Simulation summary

GaSe doped to 10^17 cm⁻³ with magnesium and grown at 650 °C with the anion chemical potential a fraction 1 of the way from the anion-poor to the anion-rich limit was studied in VASP (PBEsol), where its log10 of the holes per cm³ equals 16.94 and its log10 of the compensating charge per cm³ equals 15.24.
ZnTe grown in a hydrogen ambient (10^−1 bar, 1000 °C, anion share 1) with Na at a doping level of 10^16 cm⁻³ and given a post-growth anneal at 500 °C was studied in VASP (PBEsol), where its log10 of the holes per cm³ equals 19.50 and its acceptor level equals 0.0447 eV.
GaAs doped to 10^19 cm⁻³ with beryllium and grown at 875 °C with the anion chemical potential a fraction 0.6 of the way from the anion-poor to the anion-rich limit was studied in our DFT code (r²SCAN), where its log10 of the holes per cm³ equals 19.00, its acceptor level equals 0.0202 eV, its log10 of the solubility per cm³ equals 20.75 and its supersaturation equals -0.928 eV.
SnS grown in a hydrogen ambient (10^−2.5 bar, 300 °C, anion share 1) with Na at a doping level of 10^20.4 cm⁻³ and given a post-growth anneal at 275 °C was studied in VASP (PBEsol with hybrid band edges) (remark: hydrogen from H2 or its compound with the anion, whichever gives it the lower chemical potential), where its log10 of the holes per cm³ equals 20.40 and its log10 of the solubility per cm³ equals 19.70.
hexagonal 4H-SiC with Al at a doping level of 10^20.7 cm⁻³ (growth conditions: 2200 °C, anion share 1) was studied in VASP (PBEsol), where its log10 of the holes per cm³ equals 20.70, its acceptor level equals 0.160 eV and its supersaturation equals -0.00406 eV.
WSe2 grown in a hydrogen ambient (10^−3.5 bar, 1100 °C, anion share 0.3) with Ta at a doping level of 10^20.65 cm⁻³ and given a post-growth anneal at 425 °C was studied in HSE06 defect energies with mass action, where its log10 of the holes per cm³ equals 20.65, its log10 of the solubility per cm³ equals 20.99 and its supersaturation equals -0.232 eV.